Calculated properties

According to GGA-PBEsol, In2Ga2AsP2Sb (P2, no. 3) has a lowest optical phonon frequency at Γ (imaginary shown as negative) of 51.57 cm-1.

At the GGA-PBEsol level, TeSe3O (P1) (+2% biaxial strain in the (010) plane) shows a lowest optical phonon frequency at Γ (imaginary shown as negative) of 35.66 cm-1.

According to r²SCAN, InGa2AlSb4 (I-4, no. 82) (under uniaxial strain of +1% in the [110] direction) has a lowest optical phonon frequency at Γ (imaginary shown as negative) of 55.59 cm-1.

According to GGA-PBEsol, Ti3Mo (Cmcm, no. 63) has a lowest optical phonon frequency at Γ (imaginary shown as negative) of 48.02 cm-1.

At the PET-OMat-S (machine-learned potential) level, WMoSi4 (P4/nmm, no. 129) shows a lowest optical phonon frequency at Γ (imaginary shown as negative) of 93.40 cm-1.

According to PET-MAD-S 1.6 (machine-learned potential), GaAl4AsSb4 (R3m) has a lowest optical phonon frequency at Γ (imaginary shown as negative) of 37.50 cm-1.

At the PET-MAD-S 1.6 (machine-learned potential) level, Al4GaNPAs3 (Cm, no. 8) shows a lowest optical phonon frequency at Γ (imaginary shown as negative) of 51.61 cm-1.

According to GGA-PBEsol, Ti2RuMoC4 (P2/m, no. 10) has a lowest optical phonon frequency at Γ (imaginary shown as negative) of -164.5 cm-1.

At the PET-OMat-S (machine-learned potential) level, CaAgAuSiTe3Se (P1, no. 1) shows a lowest optical phonon frequency at Γ (imaginary shown as negative) of 15.66 cm-1.

According to EAM (force field), AuCu4 (I4/m, no. 87) has a lowest optical phonon frequency at Γ (imaginary shown as negative) of 113.1 cm-1.

At the GGA-PBEsol level, diniobium nitride (R-3m, no. 166) (under 8 GPa pressure) shows a lowest optical phonon frequency at Γ (imaginary shown as negative) of 160.7 cm-1.

According to SevenNet-l3i5 (machine-learned potential), Nb2Pt (P4/nmm, no. 129) has a lowest optical phonon frequency at Γ (imaginary shown as negative) of 63.96 cm-1.